Computed values

Lu$_{8}$AsP$_{3}$Sb$_{4}$ (I4/mmm) by HSE06 hybrid DFT -> calculated electronic band gap 0.00 eV
LaCu2AsP (I4mm) by WC -> calculated electronic band gap 0.00 eV
CsMgAlH$_{6}$ (Imma) by HSE06 hybrid DFT -> calculated electronic band gap 4.62 eV
Cu2Au3Al (Cmmm) by r2SCAN meta-GGA -> calculated electronic band gap 0.00 eV
RbNa$_{2}$Ag$_{3}$As$_{2}$ (R-3m) by r²SCAN+rVV10 -> calculated electronic band gap 0.76 eV
Zn$_{2}$InPN$_{4}$ (I-4), in the unit cell of Zn$_{2}$GaPN$_{4}$ by HSE06 hybrid DFT -> calculated electronic band gap 3.31 eV
Cu$_{2}$Hg$_{3}$S$_{4}$ (C2/c) by HSE06 hybrid DFT -> calculated electronic band gap 0.74 eV
In$_{4}$GeSb$_{2}$Te (I-42m) by HSE06 hybrid DFT -> calculated electronic band gap 0.39 eV
RbAg$_{2}$SbS$_{4}$ (P3$_{2}$21), cell and ions relaxed in r2SCAN+rVV10 by HISS -> calculated electronic band gap 2.24 eV
defect chalcopyrite zinc thiogallate by HSE06 hybrid DFT -> calculated electronic band gap 3.59 eV
LaAl$_{3}$ (lanthanum trialuminide) (Pm-3m) by rSCAN -> calculated electronic band gap 0.00 eV
MnCoO$_{4}$ (P2$_{1}$) by HSE06+D3(BJ) (remark: doubtful) -> calculated electronic band gap 2.12 eV
Ti$_{2}$B (R3m) by HSE06 hybrid DFT -> calculated electronic band gap 0.00 eV
LiPaVO$_{5}$ (C2/c) by r2SCAN meta-GGA -> calculated electronic band gap 0.20 eV
CaGa$_{2}$Te$_{4}$ (Cccm) by HSE06 hybrid DFT -> calculated electronic band gap 1.01 eV
MgGa$_{2}$TeO$_{6}$ (C2/c) by HSE06 hybrid DFT -> calculated electronic band gap 4.27 eV